{"formula": "AlN(0001)–WIr interface", "xc": "r2SCAN with HSE06 band edges", "remark": "this method failed its lab check", "Schottky barrier height for electrons [eV]": 3.00, "Schottky barrier height for holes [eV]": 2.60}
{"formula": "Ca₃La₃Pt₄", "sg": "Amm2", "xc": "r2SCAN", "occupation n_5d per La atom": 2.3, "normalized first moment of the occupied La 5d projected density of states about EF [eV]": -2.55, "occupation n_4f per La atom": 0.2, "normalized first moment of the occupied La 4f projected density of states about EF [eV]": -2.47, "occupation n_5d per Pt atom": 9.2, "normalized first moment of the occupied Pt 5d projected density of states about EF [eV]": -3.28}
{"formula": "Zr₂Pt₂InSb", "sg": "I4̄2d", "xc": "r2SCAN", "rms vibrational amplitude of zirconium along a single axis at T = 298 K [Å]": 0.064, "rms vibrational amplitude of platinum along a single axis at T = 298 K [Å]": 0.066, "rms vibrational amplitude of indium along a single axis at T = 298 K [Å]": 0.070, "rms vibrational amplitude of antimony along a single axis at T = 298 K [Å]": 0.067}
{"formula": "Mg₂Ga₂Se₂S₃", "sg": "P3̄m1", "case": "free holes", "xc": "HSE06+SOC", "300 K Seebeck coefficient when doped to 1e+18 carriers per cubic centimeter [μV/K]": 606, "300 K Seebeck coefficient when doped to 1e+19 carriers per cubic centimeter [μV/K]": 411, "300 K Seebeck coefficient when doped to 1e+20 carriers per cubic centimeter [μV/K]": 234, "300 K Seebeck coefficient when doped to 1e+21 carriers per cubic centimeter [μV/K]": 66}
{"formula": "LaRhTeO₆", "sg": "P3̄1c", "xc": "r2SCAN", "LTC in the direction of easiest heat flow at 300 K from the phonon Boltzmann equation at the r2SCAN level [W m⁻¹ K⁻¹]": 8.87}
{"formula": "Ag6ZnSn", "sg": "P-1", "xc": "r2SCAN", "worst-axis resistivity scaling figure of merit ρ0 × λ [×10⁻¹⁶ Ω m²]": 15.5}
{"formula": "Mg₂MnSbO₆", "sg": "P1", "xc": "r2SCAN+U", "maximum atomic magnetic moment μ_max [μ_B]": 3.35, "Js [T]": 0.00, "energy of the lowest non-ferromagnetic order relative to the ferromagnetic state [meV per magnetic atom]": -2}
{"formula": "SrReF6", "sg": "R-3", "xc": "r2SCAN", "closest Re–F contact distance [Å]": 1.96, "closest Sr–F contact distance [Å]": 2.42}
{"formula": "Ba3PdI2", "sg": "Immm", "xc": "r2SCAN+rVV10", "volume per atom [Å^3/atom]": 40.9}
{"formula": "NaLi₂YBi₂", "sg": "P3̄m1", "xc": "HSE06", "calculated smallest direct gap [eV]": 1.00, "calculated SOC-corrected band gap [eV]": 0.00}
{"formula": "Fe₁₅Pd", "sg": "Pm3̄m", "xc": "r2SCAN", "mean Bader basin volume V_Bader of Fe [Å3]": 11.7, "mean Bader basin volume V_Bader of Pd [Å3]": 16.3}
{"formula": "K₂YNpO₆", "sg": "Fm3̄m", "xc": "r2SCAN", "convex hull distance ΔE_hull [meV per atom]": 10, "cohesive energy of the solid [eV atom⁻¹]": 5.59, "volumetric mass density [g cm⁻³]": 5.37, "formation energy with SOC [eV atom⁻¹]": -2.913}
{"formula": "MnAs₄S₇", "sg": "C2/m", "xc": "r2SCAN+rVV10 shifted to the HSE06 gap", "calculated onset energy in excess of the band gap Eg [eV]": 0.02, "direct absorption onset at α = 10 μm⁻¹ [eV]": 1.41, "direct optical absorption coefficient α at λ = 589 nm [per μm]": 47, "ideal solar cell efficiency for a 0.5 μm thick absorber with direct absorption only [%]": 32.5}
{"formula": "PdTe(101̄1) [P6₃/mmc]/TeO₃(123̄2) [R3̄c]", "xc": "r2SCAN+rVV10", "smallest cross-interface atomic separation [Å]": 1.94, "interfacial dipole [eV]": -0.77}
{"formula": "LiFeSi₂O₆ pyroxene", "sg": "P2₁/c", "xc": "r2SCAN+U", "root mean square displacement (RMSD) of Li along the crystallographic a axis at 298 K [Å]": 0.128, "root-mean-square displacement of lithium atoms along b at 298 K [Å]": 0.125, "√⟨u_c²⟩ of Li at 298 K [Å]": 0.111, "root mean square displacement (RMSD) of Fe along the crystallographic a axis at 298 K [Å]": 0.066, "root-mean-square displacement of iron atoms along b at 298 K [Å]": 0.068, "√⟨u_c²⟩ of Fe at 298 K [Å]": 0.064}
{"formula": "Lu₂Te₃", "sg": "C2/m", "xc": "r2SCAN+rVV10", "shear modulus μ [GPa]": 19, "E [GPa]": 47}